Simulation summary

Nb4Ag3AuIn4 (Imm2) / r²SCAN / avg. distance from Ag to its 11 NNs: 2.959 Å